Calculated properties

Calculations on cubic PdP2 [Pa-3, #205] with DFT (r2SCAN) yield a r²SCAN bandgap excluding SOC of 0.17 eV. Experiment gives PdP2 (C2/c) a band gap of 0.65 eV.
Calculations on triclinic C12H12N2Te2 [P-1, #2] with r2SCANh (remark: doubtful: the cell may not be fully relaxed) yield a theoretical lowest direct bandgap of 2.117 eV.
Calculations on amorphous silicon-carbon (44 at.% Si and 56 at.% C, ρ = 2.484 g/cm³) with r2SCAN+rVV10 (remark: a learned potential made the glass) yield a Young modulus of 228.125 GPa, an average distance between bonded atoms of 1.892 Å, an energy of formation ΔE_f of 0.365 eV atom⁻¹ and a scalar pressure of -10.527 GPa.
With r2SCAN+rVV10, we obtain for monoclinic MgHgAuAlO4 [P2/m, #10] a heat of formation of -1.98 eV atom⁻¹.
Calculations on the Ga0.375Al0.625Sb/InAs heterojunction on a (001) InAs0.875P0.125 substrate with HSE06 + spin-orbit coupling yield a conduction band offset (InAs relative to Ga0.375Al0.625Sb) of -1.341 eV, a valence band offset (Ga0.375Al0.625Sb relative to InAs) of 0.404 eV, a theoretical band gap of Ga0.375Al0.625Sb of 1.240 eV and a theoretical band gap of InAs of 0.303 eV.
Calculations on monoclinic MnInSn2Se4 [P2/m, #10] with r2SCAN+rVV10 yield a (ρλ)_max (worst transport axis) of 63.2 ×10⁻¹⁶ Ω m².
With rVV10, we obtain for a free-standing 2D crystal of InSb2Se (parallel-stacked bilayer, Sb on top of Se) (remark: doubtful) a vacuum work function of 5.36 eV.
Calculations on monoclinic In6BiPt3 [Cm, #8] with DFT-PBEsol yield a heat of formation of -0.26 eV atom⁻¹.